Crystal & Space group & Method & Eg^dir (QSGW) [eV] \\
\hline
Hg2CdTe2Se & Cmc21 & QSGW & 0.56 \\